DFT results

orthorhombic Ga3PSe3 in C2221, carriers: holes; HSE06 with spin-orbit coupling where it matters, at 300 K; HSE06 density-of-states hole mass mdh 0.56 m_0